Simulation summary

| Compound | Space group | Case | Functional | Remark | Result |
|---|---|---|---|---|---|
| HfZrO4 | P-1 | F_O center, site 2i at 0.43 0.17 0.34 | r²SCAN with HSE06 band edges | further charges may be stable | ε(+/0) − Ev 4.88 eV; Ec − ε(+/0) 0.50 eV |
| LaCu3Ru4O12 | Im-3 | V_O[0] center, O-rich | r2SCAN | - | energy of formation with atoms fixed at their unrelaxed positions 3.95 eV; change in net magnetic moment 0.0 μ_B |
| Rb2Pb4O7 | P-1 | element: Rb | r²SCAN, harmonic | - | r2SCAN-calculated lowest optical vibrational frequency at Γ (minus sign for imaginary modes) 39 1/cm; r2SCAN frequency of the highest-lying Γ phonon before the LO-TO correction 554 1/cm; DFT (r2SCAN) frequency of the lowest-lying period-doubling lattice mode (imaginary taken as negative) 17 1/cm; r2SCAN imaginary soft-mode frequency (most negative value, 0 if none) 0 1/cm; max. phonon freq. (r2SCAN) 559 1/cm; average phonon frequency (r2SCAN) 238 1/cm |
| InMo3Se3 | P63/m | - | r2SCAN | - | modulus of elasticity in shear 20.3 GPa; Young's modulus (Y) 52.1 GPa; Poisson's ratio (μ) 0.28; density 6.67 g/cm3; bulk modulus B 30.0 GPa; universal anisotropy index (5G_V/GR + KV/KR − 6) 4.7 |
| SnReS4 | R3m | - | HSE06+D3(BJ) | - | theoretical energy band gap 0.0 eV |
| RbCa23Zr3TaO32 | Cm | - | r²SCAN0 | - | density 3.78 g/cm3; energy relative to competing phases 32 meV/atom |
| SnPb3SSe3 | Pmm2 | - | PET-OMat-S (machine-learned potential) | - | B0 41 GPa |
| Bi3OTe3 | P63/m | - | r²SCAN+rVV10 | - | V/N 32 Å³ per atom |
| La5Ni2Sb | Fmmm | Si_Sb center, 1 in 4 | r2SCAN | - | electronic DOS in a window of about ±0.4 eV centered on the Fermi energy 1.062 states/eV per atom |
| Ta4Co5As5 | I-4 | - | r²SCAN shifted to the HSE06 gap | - | theoretical absorption onset relative to the band gap 0.17 eV; direct optical absorption onset E_onset at 10 μm⁻¹ 2.32 eV; coefficient of direct absorption for 589 nm light 3.4 per μm; ideal solar cell efficiency for a 0.5 μm thick absorber with direct absorption only 20.2 % |
| Na2TeF6 | P-31m | P-31m order with 67% unlike pairs | r2SCAN | - | density 3.741 g/cm3; nearest-neighbor distance averaged over all atoms 2.125 Å |
| AgIn3As2Te2 | P-4m2 | - | HSE06 | - | theoretical minimum vertical gap between the valence and conduction bands 0.42 eV; theoretical energy gap including spin-orbit interaction 0.25 eV; theoretical min. direct gap (incl. SOC) 0.25 eV |
| Zr2InGa2 | P4/mbm | - | r2SCAN | - | minimum Ga–Ga interatomic distance 2.43 Å; first-neighbor distance r(In–Ga) 2.76 Å; first-neighbor distance r(Zr–Ga) 2.80 Å |
| Y2MgNiO6 | R-3 | - | r²SCAN+U | - | modulus of elasticity in shear 74.1 GPa; Young's modulus (Y) 193 GPa; Poisson's ratio (μ) 0.30; density 5.60 g/cm3; bulk modulus B 163 GPa; universal anisotropy index (5G_V/GR + KV/KR − 6) 1.2 |
| β-Al0.75In0.5Ga0.75O3/β-In0.25Ga1.75O3 on β-Ga2O3(001) | - | - | a dielectric-dependent hybrid+SOC | - | conduction band offset Ec(β-In0.25Ga1.75O3) − Ec(β-Al0.75In0.5Ga0.75O3) -0.229 eV; theoretical energy gap of β-Al0.75In0.5Ga0.75O3 4.990 eV; theoretical energy gap of β-In0.25Ga1.75O3 4.863 eV |
| eulytine (Bi4Si3O12) | - | - | r2SCAN | - | high-frequency edge of the phonon DOS 994 1/cm; highest longitudinal-optic mode frequency at the Brillouin zone centre 994 1/cm; mean vibrational frequency 398 1/cm; Debye temperature from the mean phonon frequency 764 K; largest gap in the phonon spectrum 311 1/cm; ZPE 74.0 meV/atom |